Simulation summary

wurtzite ZnO (P63mc), electrons; PBEsol on HSE06 bands; conductivity effective mass at 300 K: 0.26 m0; DOS effective mass including valley degeneracy at 300 K: 0.25 m0; 300 K effective density of states of the band: 0.31 ×10¹⁹ per cm³; modeled Seebeck coefficient at a carrier concentration of 1 × 10¹⁸ cm⁻³ and 300 K: -280 μV/K; optical dielectric constant: 4.10; total dielectric constant (electronic + ionic): 9.2